Simulation summary

[HSE06 + spin-orbit coupling] calcium oxide (CaO2) (No. 15), holes: Seebeck coefficient at 600 K (doping 1e+18 per cm³) = 814 μV/K, Seebeck coefficient at 600 K (doping 1e+19 per cm³) = 616 μV/K, Seebeck coefficient at 600 K (doping 1e+20 per cm³) = 418 μV/K, Seebeck coefficient at 600 K (doping 1e+21 per cm³) = 224 μV/K
[HSE06] MgFe4(PO4)4 (P1): calculated band gap = 2.0 eV
[r2SCAN + spin-orbit coupling] K2HfWO6 (Fm-3m): conduction spin splitting coefficient α = 0.00 eV Å
[r2SCAN, from the Fermi surface] Ag3Au3In intermetallic (No. 40): mean plasma frequency = 6.67 eV
[r²SCAN] lanthanum scandium nickel germanide (La2ScNi3Ge4) (No. 115): states at the Fermi level per eV per atom of its element (La 5d) = 0.39, states at the Fermi level per eV per atom of its element (La 4f) = 0.079, states at the Fermi level per eV per atom of its element (Sc 3d) = 0.64, states at the Fermi level per eV per atom of its element (Ni 3d) = 0.60, states at the Fermi level per eV per atom of its element (Ge 4s) = 0.038, states at the Fermi level per eV per atom of its element (Ge 4p) = 0.31
[r²SCAN] Y6C2O2N (No. 12): calculated band gap = 0.0 eV
[r²SCAN] scandium tantalum iridium boride (Sc2TaIr5B2) (No. 127): states at the Fermi level per eV per atom of its element (Sc 3d) = 0.18, states at the Fermi level per eV per atom of its element (Ta 5d) = 0.36, states at the Fermi level per eV per atom of its element (Ir 5d) = 0.25, states at the Fermi level per eV per atom of its element (B 2p) = 0.13
[HSE06] strontium manganese oxide (Sr2Mn2O5) (No. 55): free path beyond which half of the heat is carried at 300 K by the Boltzmann equation in HSE06 = 17.9 nm, share of the heat-carrying phonons' scattering that is by four-phonon collisions at 300 K by the Boltzmann equation in HSE06 = 8.1 %, share of the lattice thermal conductivity in HSE06 at 300 K that is left in grains of 50 nm = 69.4 %
[r²SCAN] Mg2Ir2Zn3 (C2/m): interband ε2 (0.5 eV) = 17, interband ε2 (0.75 eV) = 33, interband ε2 (1 eV) = 31, interband ε2 (1.25 eV) = 27, interband ε2 (1.5 eV) = 22, interband ε2 (2 eV) = 20
[r2SCAN with HSE06 band edges] lead zirconium titanium oxide (Pb2ZrTiO6) (No. 160), Mo substituting for Ti: zero phonon line (hole capture at charge +1) = 2.36 eV, relaxation energy (hole capture at charge +1) = 0.90 eV, mean phonon energy (hole capture at charge +1) = 78 meV, classical barrier to nonradiative capture (hole capture at charge +1) = 0.59 eV, emission peak if radiative (hole capture at charge +1) = 1.46 eV, emission width at 300 K (hole capture at charge +1) = 0.65 eV
[HSE06 + spin-orbit coupling] zinc gallium aluminum telluride (ZnGaAlTe4) (No. 82): undoped conductivity over relaxation time (900 K) = 0.00014 ×10¹⁸ per Ω m s
[r²SCAN] titanium ruthenium carbide (TiRuC) (No. 189): field gradient Vzz (Ti) = -1.74 ×10²¹ V/m², field gradient's asymmetry (Ti) = 0.62, quadrupole coupling size (Ti) = 10.4 MHz, highest NQR line (Ti) = 2.13 MHz, field gradient Vzz (Ru) = 3.37 ×10²¹ V/m², field gradient's asymmetry (Ru) = 0.05
[BLYP] gold cadmium gallium telluride (AuCdGaTe3) (No. 1): volume = 36 Å³/atom
[r²SCAN] Ca12Bi7Ge12SbO48 (No. 148): electronic permittivity by r2SCAN = 4.13
[r2SCAN+rVV10] a-Te0.7In0.18Se0.12 (remark: a learned potential made the glass): static dielectric constant = 34.5
[r²SCAN] Tl6Te3S (C2/m): density = 8.09 g/cm³, energy above competing phases = 31 meV/atom, cohesive energy = 2.55 eV/atom